First-principles data

Rb2AgBrCl3 [Amm2]; r2SCAN+rVV10; nearest neighbours (Ag–Cl) 2.44 Å; nearest neighbours (Ag–Br) 2.56 Å; nearest neighbours (Rb–Cl) 3.32 Å
La5Si3P [P63/mcm]; r2SCAN; nearest neighbours (La–P) 2.89 Å; nearest neighbours (La–Si) 3.19 Å
FeCuZn [Pbcm]; r2SCAN; nearest neighbours (Fe–Fe) 2.48 Å; nearest neighbours (Cu–Zn) 2.50 Å
Cs6BaF8 [Fm-3m]; r2SCAN; nearest neighbours (Ba–F) 2.58 Å; nearest neighbours (Cs–F) 3.00 Å
La2FeC4 [Ibam]; r2SCAN; nearest neighbours (C–C) 1.35 Å; nearest neighbours (Fe–C) 2.00 Å; nearest neighbours (La–C) 2.58 Å
Y2Cu3Al9 [C2/c]; r2SCAN; nearest neighbours (Cu–Al) 2.53 Å; nearest neighbours (Y–Al) 3.04 Å
ordered HgSe0.25S0.75 [Pmn21]; r2SCAN+rVV10; nearest neighbours (Hg–S) 2.55 Å; nearest neighbours (Hg–Se) 2.65 Å
RbBiP2S6 [P21]; r2SCAN+rVV10; nearest neighbours (P–S) 1.97 Å; nearest neighbours (Bi–S) 2.77 Å; nearest neighbours (Rb–S) 3.27 Å
Cu3Zn4 [P63/m]; r2SCAN; nearest neighbours (Cu–Zn) 2.57 Å; nearest neighbours (Zn–Zn) 2.60 Å
TaNb2Sn [P42/mmc]; r2SCAN; nearest neighbours (Nb–Nb) 2.54 Å; nearest neighbours (Ta–Ta) 2.69 Å; nearest neighbours (Ta–Sn) 2.95 Å
Ta11W [Cmmm]; r2SCAN; nearest neighbours (Ta–W) 2.81 Å; nearest neighbours (Ta–Ta) 2.83 Å
Rb3BaPu2O9 [Cm]; r2SCAN; nearest neighbours (Pu–O) 1.91 Å; nearest neighbours (Ba–O) 2.51 Å; nearest neighbours (Rb–O) 3.01 Å
K3TlAs2 [Ibam]; r2SCAN+rVV10; nearest neighbours (Tl–As) 2.80 Å; nearest neighbours (K–As) 3.29 Å
Hf3C2Sb [P63/mmc]; r2SCAN; nearest neighbours (Hf–C) 2.25 Å; nearest neighbours (Hf–Sb) 3.00 Å
CuPuF6 [P-1]; r2SCAN+U; nearest neighbours (Cu–F) 1.91 Å; nearest neighbours (Pu–F) 2.12 Å
C14 PrMn2; r2SCAN; nearest neighbours (Mn–Mn) 2.81 Å; nearest neighbours (Pr–Mn) 3.33 Å